F₅LiTi (space group C2/c), O atom occupying a F lattice site, reduced coordinates (0, 0.93, 0.25), position 4e by r2SCAN with HSE06 band edges (remark: further charges may be stable) -> no. of unpaired electrons for defect charge +2 1, no. of unpaired electrons for defect charge +1 0.00, no. of unpaired electrons for defect charge 0 1, no. of unpaired electrons for defect charge -1 0.00